Computed values

BaCrO2 (P4/mmm)
functional: PBE+U
magnetic moment: 0.00 μB per formula unit

Rb$_{3}$GdMgHfO$_{6}$ (C2)
functional: r2SCAN
remark: the magnetic order is undecided
total spin moment per formula unit: 7.00 μB

Sn$_{3}$Se$_{4}$ (R-3m)
functional: optB86b-vdW
total magnetic moment per formula unit: 0.00 μB

LiMnCl3 (R3c)
functional: r2SCAN
total spin moment: 0.00 μB/formula unit

CrFeRuAl (Imm2)
functional: r2SCAN
magnetic moment per formula unit: 0.00 μB

Li$_{3}$MoF$_{6}$ (R3)
functional: r²SCAN+U
remark: the magnetic order is undecided
magnetic moment: 3.0 μB per formula unit

NaCuV$_{2}$O$_{6}$ (C2/c)
functional: r2SCAN
magnetic moment: 0.00 μB/formula unit

Ag3UO4 (I4/mmm)
functional: HSE06
remark: another spin order may be lower
M$_{tot}$ per f.u.: 1.00 μB

CsYTe$_{4}$ (P4/nmm)
functional: r²SCAN+rVV10
magnetic moment per formula unit: 0.00 μB

La$_{2}$MnCrO$_{6}$ (C2/m)
functional: r2SCAN
magnetic moment: 0.00 μB per formula unit

half-Heusler TaCoSn
functional: r²SCAN+rVV10
net magnetic moment: 0.00 μB per formula unit

CoPdSn$_{2}$Te$_{2}$ (Pca2$_{1}$)
functional: r2SCAN
total magnetic moment per formula unit: 0.00 μB